| Formula | Case | Theory | Remark | Result |
|---|---|---|---|---|
| amorphous LaAlO3 | Al on La's site, mean over sites | HSE | this method missed its lab check; a learned potential made the glass; only 1 of 6 sites gave a value | vertical charge transition level above the VBM, charge +1 to 0 2.90 eV; vertical charge transition level below the CBM, charge +1 to 0 2.47 eV |
| a-O0.6667Hf0.3333 | electrons trapped by the film itself, avg. over sites | HSE | this method missed its lab check; a learned potential made the glass; often inside a band | vertical charge transition level above the VBM, charge -1 to -2 5.87 eV; vertical charge transition level below the CBM, charge -1 to -2 -0.23 eV |
| a-O0.625Al0.25Si0.125 | interstitial fluorine, avg. over sites | HSE | this method missed its lab check; a learned potential made the glass; HSE06 spreads holes too much in silica; only 2 of 6 sites gave a value | vertical charge transition level above the VBM, charge 0 to -1 3.56 eV; vertical charge transition level below the CBM, charge 0 to -1 2.07 eV |
| amorphous Si3N4 | interstitial H, mean over sites | HSE | this method missed its lab check in oxides; a learned potential made the glass; only 3 of 12 sites gave a value | vertical charge transition level above the VBM, charge 0 to -1 3.12 eV; vertical charge transition level below the CBM, charge 0 to -1 1.11 eV |